{"compound": "Ca2Pd4InAs3", "space_group": "P-4m2", "method": "r²SCAN", "reflectance at a wavelength of 450 nm [%]": 30, "reflectance at a wavelength of 550 nm [%]": 51, "reflectance at a wavelength of 633 nm [%]": 60, "reflectance at a wavelength of 650 nm [%]": 61}
{"compound": "C14H10ClNO6", "space_group": "P-1", "method": "r²SCAN+rVV10", "volume [Å^3/atom]": 9.9}
{"compound": "Ce6PuCoSn2", "space_group": "Fm-3m", "method": "r²SCAN", "Ce 5d PDOS at E_F (states/eV/Ce atom)": 0.24, "Ce 4f PDOS at E_F (states/eV/Ce atom)": 0.51, "Pu 6d PDOS at E_F (states/eV/Pu atom)": 0.11, "Pu 5f PDOS at E_F (states/eV/Pu atom)": 0.40, "Co 3d PDOS at E_F (states/eV/Co atom)": 0.029, "Sn 5s PDOS at E_F (states/eV/Sn atom)": 0.009}
{"compound": "Fm-3m LuN(100) on Fd-3m Si(100)", "method": "r²SCAN+rVV10", "ideal work of separation [J m⁻²]": 1.40, "shortest interatomic distance across the interface [Å]": 1.83, "dipole potential step across the interface [eV]": -1.93}
{"compound": "Sr3MoO6", "space_group": "P1", "method": "r²SCAN", "electron effective mass at 16° from [10−1] [m_e]": 2.0, "conduction-band effective mass 12° off the ac-plane normal [m_e]": 2.2, "electron effective mass at 10° from [101] [m_e]": 6.9}
{"compound": "Ca2Y3N4", "space_group": "R-3m", "system": "spin-orbit: if heavy", "method": "r²SCAN", "phonon-limited resistivity at 300 K along the most conductive direction (r2SCAN, with any spin-orbit correction) [μΩ-cm]": 8.36, "ratio of worst-direction to best-direction resistivity in r2SCAN, after any SOC correction": 224.96, "ρ_ph(77 K) from Ziman's formula (r2SCAN, with any SOC correction) [μΩ-cm]": 0.85, "temperature coefficient of resistivity (TCR) due to electron-phonon scattering at 300 K [% per K]": 0.429, "electron Drude lifetime τ_D at T = 300 K from r2SCAN, with spin–orbit correction if any [fs]": 108.8, "ω_p (r2SCAN + SOC correction, if any) [eV]": 1.90}
{"compound": "CsYSnBr6", "space_group": "P312", "method": "r²SCAN+rVV10", "volume [Å^3/atom]": 41.0}
{"compound": "Ca2Co2RhIr2B4", "space_group": "Fmmm", "method": "r²SCAN", "modulus of the cobalt nuclear quadrupole coupling e²Qq/h [MHz]": 25.4, "highest-frequency Co NQR line [MHz]": 5.18, "EFG V_zz (Rh) [×10²¹ V/m²]": 8.87, "EFG V_zz (B) [×10²¹ V/m²]": 0.95, "asymmetry parameter of the electric field gradient at B": 0.30}
{"compound": "Rb3K2LiBi2", "space_group": "R-3m", "method": "r²SCAN", "volume [Å^3/atom]": 41.9}
{"compound": "CuMn2Fe3(PO4)6", "space_group": "P1", "method": "r²SCAN+U", "B/G ratio": 2.40, "longitudinal sound velocity v_L [km s⁻¹]": 7.00, "sound velocity v_T (shear mode) [km s⁻¹]": 3.62, "average sound velocity [km s⁻¹]": 4.05, "Debye temperature θ_D [K]": 530, "minimum phonon thermal conductivity [W m-1 K-1]": 1.5}
{"compound": "MnFeIrGe", "space_group": "Pmn21", "method": "r²SCAN", "maximum ρλ over the transport axes [×10⁻¹⁶ Ω m²]": 23.6}
{"compound": "Rb3Mg2US6", "space_group": "C2/m", "method": "r²SCAN+rVV10", "m_e* [m_e]": 6.40}
{"compound": "Ag2Hf3OF12", "space_group": "R-3m", "method": "r²SCAN", "mean Bader charge on silver atoms [e]": 0.85, "mean Bader charge on hafnium atoms [e]": 2.90, "mean Bader charge on oxygen atoms [e]": -1.31, "mean Bader charge on fluorine atoms [e]": -0.76}
{"compound": "Pd6Ag5Te", "space_group": "Immm", "method": "r²SCAN", "interband ε_2 averaged over 800–2500 nm": 42}
{"compound": "Ag2NiFeF7", "space_group": "Imma", "method": "r²SCAN+U", "formation energy per atom [eV per atom]": -2.02}
{"compound": "Sr2CaInN3", "space_group": "P4/mmm", "method": "BEEF-vdW", "formation energy per atom [eV per atom]": -0.44}
{"compound": "Ba3Lu2OsO9", "space_group": "P-3m1", "method": "r²SCAN", "bandwidth of spin-wave excitations [meV]": 68}
{"compound": "Ti3Mo2Pt", "space_group": "P4/mmm", "system": "under 2 GPa pressure", "method": "PET-OMat-S (machine-learned potential)", "lowest zone-center optical phonon frequency (negative if imaginary) [1/cm]": 61.63}
{"compound": "PtZn3", "system": "thin film exposing the (100) face, ~8 Å thick, outermost Pt replaced by Ni", "method": "PBEsol+DMFT", "calculated energy gap [eV]": 0.00}
{"compound": "Rb5CuI4", "space_group": "I4/mmm", "method": "HSE06", "calculated smallest direct gap [eV]": 2.41}
{"compound": "NaFe2(HPO4)(PO4)", "space_group": "P-1", "method": "r²SCAN+U", "magnetic moment [Bohr magnetons per atom]": 0.00}
{"compound": "Hf5ZrN4", "space_group": "C2/m", "method": "r²SCAN", "EFG V_zz (Zr) [×10²¹ V/m²]": -4.55, "asymmetry parameter of the electric field gradient at Zr": 0.18, "modulus of the zirconium nuclear quadrupole coupling e²Qq/h [MHz]": 19.3, "highest-frequency Zr NQR line [MHz]": 5.77}
{"compound": "Ca2AgBiS4", "space_group": "Fmm2", "system": "Tb on the Ca site, in the growth regime where the defect forms most readily", "method": "r²SCAN with HSE06 band edges", "E_f(q = +1, E_F = E_VBM) [eV]": -0.49, "E_f(q = 0, E_F = E_VBM) [eV]": 0.82}
{"compound": "Ge2TeSe", "space_group": "P4/mmm", "method": "r²SCAN+rVV10", "formation energy per atom [eV per atom]": -0.06}